Computed values

Within a photodiode's simulation (drift-diffusion, with HSE06's gap and carriers and r²SCAN's spectrum), Si-I is found to have a product of 3 dB bandwidth and QE of 0.00 GHz.